Formula & Space group & Functional & Result \\
\hline
CdAlPSe & R3m & DFT (PBEsol) & conventional cell volume (hexagonal axes, Z = 3) 283.3 Å³ \\
CsHgPd2F8 & P-1 & r2SCAN meta-GGA & cell volume 212.3 Å³; number of atoms in the cell 12; volume per atom 17.69 Å³ \\
DyCr₂BAs & Cmcm & DFT (PBE) & cell volume V 298.0 Å³; number of atoms in the cell 20; volume per atom 14.90 Å³ \\
rock-salt yttrium monophosphide & Fm3̄m & r2SCAN meta-GGA & unit cell volume 183.5 Å³; number of atoms in the cell 8 \\
chlorine monofluoride & P2₁/c & vdW-DF & unit cell volume (Z = 4) 160.5 Å³ \\
NbIr & P4/mmm & DFT (PBE) & unit cell volume 32.12 Å³; number of formula units Z 1; volume per atom 16.06 Å³ \\
tetrafluoroethene & P2₁/c & BLYP+D3(BJ) & unit cell volume (Z = 2) 146.9 Å³ \\
Ga₆SbAs₅ & Cm & PET-OMAD-S (machine-learned potential) & unit cell volume (Z = 2) 574.7 Å³ \\
Ca₃Sb & I4/mmm & r2SCAN meta-GGA & unit cell volume 563.2 Å³; number of formula units Z 4 \\
epsilon-FeSi & P213 & PET-MAD-S 1.6 (machine-learned potential) & cell volume (Z = 4) 85.70 Å³; volume per atom 10.71 Å³ \\
AlF3 & Pm-3m & r2SCAN meta-GGA & volume of the conventional unit cell 46.48 Å³; number of atoms in the cell 4 \\
SrMnF₄ & I4₁/a & r²SCAN+U & unit cell volume 352.1 Å³; number of atoms in the cell 24; volume per atom 14.67 Å³ \\
CsRb₂Na₃P₂ & P3m1 & LAK & volume of the unit cell 272.2 Å³; number of formula units Z 1 \\
Sc6As2Se3S & C2 & DFT (PBEsol) & volume of the unit cell 462.7 Å³; number of formula units Z 2 \\
Ba₂SeTe & Pmmn & HSE06 hybrid DFT & conventional cell volume 320.6 Å³; number of formula units Z 2 \\
Si₂GeSn & R3m & PET-OMat-S (machine-learned potential) & unit-cell volume (hexagonal axes) 296.7 Å³; number of formula units Z 3 \\
Zr4Ir4Si3Ge & Pm & r²SCAN+rVV10 & conventional cell volume 193.3 Å³; number of formula units Z 1 \\
rock-salt barium sulphide & - & PET-OMAD-S (machine-learned potential) & unit cell volume (Z = 4) 255.5 Å³ \\
Al₄As₂PSb & Pm & DFT (PBE) & unit-cell volume (8 atoms) 194.7 Å³ \\
La3AgN & Pnma & r2SCAN meta-GGA & volume of the conventional unit cell 522.6 Å³; number of atoms in the cell 20 \\
KCa₂V₃O₁₀ & P4/mmm & PBE+U & volume of the unit cell (Z = 1) 202.6 Å³ \\
ferrous sulfide & P6₃/mmc & HSE06 hybrid DFT & unit-cell volume (4 atoms) 52.36 Å³; volume per atom 13.09 Å³ \\
yttrium niobate & P2/c & r2SCAN meta-GGA & unit cell volume (Z = 2) 146.6 Å³ \\
LiZn4As3 & Ibca & r2SCAN meta-GGA & unit cell volume (64 atoms) 1229 Å³; volume per atom 19.20 Å³ \\
InAgO & P4222 & MACE-MPA-0 (machine-learned potential) & conventional cell volume (Z = 4) 254.3 Å³ \\
RhGe2 & Fm-3m & DFT (PBEsol) & unit cell volume 202.2 Å³; number of formula units Z 4; volume per atom 16.85 Å³ \\
potassium hexafluoroantimonate(V) & R3̄ & PBE0 & unit cell volume (hexagonal axes) 566.2 Å³; number of formula units Z 3 \\
BaPdRuSi₂ & I4̄m2 & rSCAN & unit cell volume 209.3 Å³; number of atoms in the cell 10 \\
AlGa₃N₄ & Pmm2 & DFT (PBEsol) & unit cell volume 89.17 Å³; number of formula units Z 1 \\
Pb₂BiTaO₆ & Pmm2 & DFT-LDA & unit cell volume 161.7 Å³; number of atoms in the cell 10 \\
Cs3Co2F9 & P63/mmc & PBE+U & conventional cell volume (Z = 2) 537.9 Å³ \\
AlV₃O₆ & C2 & r²SCAN+U & cell volume (Z = 8) 850.4 Å³ \\